Calculated properties

The (100) surface of La2W2O9 (P-1) (ending in half a plane of O over half a plane of O and O, from the bulk band edges) was studied in HSE06 hybrid DFT, where its surface ionization energy equals 8.2 eV.